DFT results

| Compound | Symmetry | Theory | Result |
|---|---|---|---|
| orthorhombic Cr2InAs3 | Immm | r2SCAN+rVV10 | unit-cell volume 227.3 Å³; number of atoms in the cell 12 |
| tetragonal CoRuCuAl2 | P4mm | r2SCAN+rVV10 | unit-cell volume (Z = 2) 121.9 Å³ |